When orthorhombic Ga3CoTi4 in Pmm2, No. 25 is calculated with r²SCAN, the magnetic moment per formula unit is 0.00 μB. When TaVCo2Si2 in Pmn21 is calculated with r²SCAN (remark: the magnetic order is undecided), the magnetic moment is 0.00 μB per formula unit. When orthorhombic OsFe2BiO8 in Cmmm, No. 65 is calculated with r2SCAN+U, the net magnetic moment is 0.00 μB per formula unit. When IrTl2SbO8 in Cmmm is calculated with SCAN+rVV10 (remark: another spin order may be lower), the magnetic moment per formula unit is 1.79 μB. We ran r²SCAN on cubic RhIrFeSc in F-43m, No. 216 and found that its magnetic moment per formula unit is 4.67 μB. We ran r²SCAN on NiMnCl6 in R-3 and found that its magnetic moment is 5.00 μB/formula unit. We ran LDA on monoclinic NiCo2Ru2 in P2/m, No. 10 (remark: another spin order may be lower) and found that its magnetic moment per formula unit is 3.50 μB. When cubic Ta8Ba7O24 in Pm-3m, No. 221 is calculated with r²SCAN, the net moment is 0.00 μB/formula unit. We ran r²SCAN on tetragonal Ta3P in I-4, No. 82 and found that its net magnetic moment per formula unit is 0.00 μB. When PuGa in Immm is calculated with r²SCAN, the total magnetic moment per formula unit is 5.5 μB. We ran GGA-PBE on tetragonal Sc2La2SrO7 in I4/mmm, No. 139 and found that its net moment is 0.00 μB per formula unit. We ran GGA-PBE on tetragonal CuCo2 in I4/mmm, No. 139 (remark: another spin order may be lower) and found that its net moment per formula unit is 3.16 μB. We ran r2SCAN+rVV10 on Nb2SiO7 in P-1 and found that its total spin moment is 0.00 μB/formula unit. We ran r²SCAN on cubic NiMn2As in F-43m, No. 216 (remark: another spin order may be lower) and found that its net moment is 4.84 μB/formula unit. We ran GGA-PBE on cubic Ca2RbCsH6 in Fm-3m, No. 225 and found that its total spin moment is 0.00 μB per formula unit. When trigonal VO2H2 in P-3m1, No. 164 is calculated with r2SCAN+U, the net moment per formula unit is 0.00 μB. When tetragonal Fe2MgGe2 in I4/mmm, No. 139 is calculated with GGA-PBE, the total spin moment is 3.51 μB per formula unit. We ran BLYP on Gd3Ga5O12 in Ia-3d (remark: in its own antiferromagnetic order) and found that its net magnetic moment per formula unit is 0.00 μB. We ran r²SCAN on monoclinic W2MnTlO8 in P2/c, No. 13 (remark: another spin order may be lower) and found that its net magnetic moment is 4.15 μB/formula unit. When orthorhombic Cr7LiO8 in Immm, No. 71 is calculated with r2SCAN+U (remark: the magnetic order is undecided), the net moment per formula unit is 3.01 μB. We ran revPBE on WRu2Co in P-6m2 (remark: another spin order may be lower) and found that its magnetic moment is 1.77 μB per formula unit. When trigonal Ga3In4Se3 in P-3, No. 147 is calculated with r2SCAN+rVV10, the magnetic moment is 0.00 μB/formula unit. When tetragonal ZnCs2Sb4 in I-42d, No. 122 is calculated with GGA-PBE, the total spin moment is 0.00 μB per formula unit. We ran r²SCAN on Sc3Ta2Pb2B8 in Immm and found that its magnetic moment per formula unit is 0.00 μB.